When tetragonal WSiO4 (space group I4_1md) (Imm2 order) is calculated with RPA@r²SCAN (remark: doubtful: a label or description may not fit the structure that was computed), the energy per atom referenced to the I41md atomic arrangement is -0.018 meV/atom.